According to DFT-LDA, CoSb6Te2 (space group P-62m) has a conventional cell volume (9 atoms) of 227.5 Å³ and a volume per atom of 25.28 Å³.
At the DFT (PBEsol) level, HfTi2C2N (space group P-3m1) shows a volume of the unit cell (Z = 1) of 62.86 Å³.
At the HSE06 hybrid DFT level, VMoC2 (vanadium molybdenum carbide) (space group R3m) shows a unit-cell volume (hexagonal axes, 12 atoms) of 113.5 Å³ and a volume per atom of 9.458 Å³.
At the r2SCAN meta-GGA level, CuZr3S6 (copper zirconium sulfide) (space group P31m) shows a volume of the unit cell of 210.9 Å³, a number of formula units Z of 1 and a volume per atom of 21.09 Å³.
According to r2SCAN meta-GGA, CsLa2Cl5 (cesium lanthanum chloride) (space group I4/mcm) has a cell volume of 977.0 Å³ and a number of atoms in the cell of 32.
At the r2SCAN meta-GGA level, V2Sn intermetallic (space group I4/mmm) shows a volume of the conventional unit cell (Z = 2) of 98.64 Å³ and a volume per atom of 16.44 Å³.
At the PET-MAD-S 1.6 (machine-learned potential) level, hcp Ag (space group P63/mmc) shows a unit-cell volume of 34.94 Å³ and a number of atoms in the cell of 2.
At the r2SCAN meta-GGA level, Al4GeC2 (space group R-3m) shows a volume of the conventional unit cell (hexagonal axes, Z = 3) of 299.9 Å³.
At the HSE06 hybrid DFT level, LiSmMo2O8 (lithium samarium molybdenum oxide) (space group P2/c) shows a volume of the conventional unit cell of 299.8 Å³ and a number of formula units Z of 2.
According to BLYP, In4BiP3 (space group P-43m) has a cell volume V (8 atoms) of 255.1 Å³.
According to r2SCAN+rVV10, Ba6Hf5S16 (space group I4/mmm) has a conventional cell volume of 1366 Å³ and a number of atoms in the cell of 54.
At the r2SCAN+rVV10 level, InGa3S5 (indium gallium sulfide) (space group C2) shows a unit cell volume of 819.7 Å³ and a number of atoms in the cell of 36.
According to vdW-DF-C09, TiMoN2 (space group P-6m2) has a unit cell volume of 38.94 Å³, a number of formula units Z of 1 and a volume per atom of 9.736 Å³.
According to r2SCAN+U, Mg7Th2O11 (magnesium thorium oxide) (space group P4/nmm) has a unit-cell volume (80 atoms) of 878.4 Å³.
According to PET-MAD-S 1.6 (machine-learned potential), Zn6InGa8 intermetallic (space group R-3) has a unit cell volume (hexagonal axes) of 791.0 Å³ and a number of formula units Z of 3.
At the DFT-LDA level, Hf2CoSn3 intermetallic (space group Cmmm) shows a unit cell volume (Z = 2) of 263.0 Å³.
According to DFT (PBEsol), PbZnS2 (lead zinc sulfide) (space group Cm) has a cell volume (Z = 2) of 192.5 Å³.
At the MACE-MPA-0+D3(BJ) (machine-learned potential) level, Sn2SiGeO6 (space group C2/m) shows a unit-cell volume of 255.9 Å³, a number of formula units Z of 2 and a volume per atom of 12.79 Å³.
According to r2SCAN+rVV10, Ta2Nb2Ru intermetallic (space group I4/mmm) has a unit cell volume of 168.3 Å³, a number of atoms in the cell of 10 and a volume per atom of 16.83 Å³.
At the r2SCAN meta-GGA level, GeN (space group Pnnm) shows a conventional cell volume (Z = 4) of 117.0 Å³ and a volume per atom of 14.63 Å³.
According to PET-MAD-S 1.6 (machine-learned potential), β-tin Ge (space group I41/amd) has a cell volume of 74.85 Å³ and a number of atoms in the cell of 4.
At the PET-OMAD-S (machine-learned potential) level, Ca2AgN (space group Cmcm) shows a unit cell volume of 314.3 Å³ and a number of atoms in the cell of 16.
At the r2SCAN meta-GGA level, TlCuO (space group I4/mmm) shows a volume of the unit cell of 451.9 Å³ and a number of atoms in the cell of 24.
According to r2SCAN+rVV10, γ-MnO2 (space group C2/m) (remark: not the ground state) has a conventional cell volume (Z = 6) of 171.9 Å³ and a volume per atom of 9.548 Å³.
At the DFT (PBEsol) level, NaAlSbH (space group P63mc) shows a volume of the unit cell (Z = 2) of 175.5 Å³.
According to DFT (PBE), K2LaO2 (potassium lanthanum oxide) (space group P-3m1) has a unit cell volume of 128.0 Å³, a number of formula units Z of 1 and a volume per atom of 25.60 Å³.
According to rev-vdW-DF2, VSi (vanadium silicide) (space group P213) has a volume of the unit cell of 106.3 Å³ and a number of atoms in the cell of 8.
According to HSE06 hybrid DFT, CsI2 (space group C2/m) has a unit cell volume (Z = 4) of 715.8 Å³.
At the r2SCAN meta-GGA level, SrCu3Ge (strontium copper germanide) (space group P4/nmm) shows a cell volume (Z = 2) of 180.5 Å³.
According to DFT (PBEsol), ScTa4C4 (scandium tantalum carbide) (space group I4/m) has a conventional cell volume of 221.6 Å³ and a number of formula units Z of 2.
According to r2SCAN+rVV10, Pt8Au intermetallic (space group Immm) has a unit-cell volume (18 atoms) of 275.8 Å³.
At the r2SCAN+D3(BJ) level, GeCl2F2 (space group Fdd2) shows a volume of the conventional unit cell (40 atoms) of 929.6 Å³ and a volume per atom of 23.24 Å³.